DFT results

MACE-MPA-0 (machine-learned potential) predicts that monoclinic Mo2NbW (P2/m, monoclinic) has a lowest zone-center optical phonon frequency (negative if imaginary) of 149.5 1/cm.